Computed values

Calculations on triclinic In2O(PO4) (space group P-1) with DD-RSH-CAM with spin-orbit coupling yield a calculated difference between the lowest direct and fundamental band gaps (E_dir − E_g) in DD-RSH-CAM of 0.27 eV.

Calculations on triclinic CaTh4(AsO4)6 (space group P1) with DD-RSH-CAM with spin-orbit coupling yield a calculated difference between the lowest direct and fundamental band gaps (E_dir − E_g) in DD-RSH-CAM of 0.00 eV.

With DD-RSH-CAM with spin-orbit coupling, we obtain for tetragonal Ba3SnO5 (space group I4/mcm) a calculated difference between the lowest direct and fundamental band gaps (E_dir − E_g) in DD-RSH-CAM of 0.00 eV.

With DD-RSH-CAM with spin-orbit coupling, we obtain for wurtzite zinc telluride (space group P63mc) a calculated difference between the lowest direct and fundamental band gaps (E_dir − E_g) in DD-RSH-CAM of 0.00 eV.

Calculations on Al4B6O15 (space group R3) with DD-RSH-CAM yield a calculated difference between the lowest direct and fundamental band gaps (E_dir − E_g) in DD-RSH-CAM of 0.19 eV.

Calculations on trigonal PbGeTeO6 (space group P312) with DD-RSH-CAM with spin-orbit coupling yield a calculated difference between the lowest direct and fundamental band gaps (E_dir − E_g) in DD-RSH-CAM of 0.39 eV.

With DD-RSH-CAM with spin-orbit coupling, we obtain for orthorhombic Ti3GeO8 (space group C222) a calculated difference between the lowest direct and fundamental band gaps (E_dir − E_g) in DD-RSH-CAM of 0.00 eV.

With DD-RSH-CAM with spin-orbit coupling, we obtain for MgPbP2 (space group I-42d) a calculated difference between the lowest direct and fundamental band gaps (E_dir − E_g) in DD-RSH-CAM of 0.00 eV.